Simulation summary

compound, space group, system, functional, remark, result
triclinic BaCuO2(O2), P-1, (001) facet, r2SCAN+U, -, specific surface energy 0.33 J m-2
cubic Rb2LiDyBr6, Fm-3m, -, r2SCAN+rVV10, -, rigidity modulus 12.4 GPa; elastic modulus (E) 31.4 GPa; Poisson's coefficient ν 0.27; volumetric mass density 4.27 g/cc; K 22.8 GPa; A_U 0.03
rhombohedral Na4SmTm3Te8, R-3m, -, r2SCAN+rVV10 shifted to the HSE06 gap, -, n_∞ 2.62; electronic dielectric constant 6.87; 589 nm refractive index 2.95; long-wavelength Δn 0.176; birefringence Δn at 589 nm 0.321; lowest photon energy with direct absorption coefficient α_dir ≥ 1 μm⁻¹ 2.84 eV
hexagonal W7MoSe16, P-6m2, -, r2SCAN + SOC, "The undoped crystal's own electrons and holes change the coefficient by 10 μV/K or more up to 10¹⁸ per cm³ at 900 K, and the second set's often at heavier doping and lower temperature too. Those values hang on the gap, and on giving electrons and holes the same relaxation time. r2SCAN usually makes a gap too narrow. HSE06 gives these bands a gap of 1.40 eV", 600 K conductivity-to-relaxation-time ratio (undoped) 0.00030 ×10¹⁸ per Ω m s; 900 K conductivity-to-relaxation-time ratio (undoped) 0.017 ×10¹⁸ per Ω m s